stannite copper zinc silicon sulfide, P_Si center, Δμ at the growth limit of lowest defect ΔH_f by r2SCAN with HSE06 band edges → defect formation energy at mid-gap 1.47 eV
Mg3Sc4Sn (space group R-3m) by r²SCAN (remark: metallic, and in good metals electrons carry most of the heat) → Pugh's ratio B/G 1.93, speed of longitudinal sound waves 5.40 km s⁻¹, v_t 2.99 km s⁻¹, Debye sound velocity v_D 3.33 km s⁻¹, Debye temp. 351 K, κ_ph,min 0.79 W/mK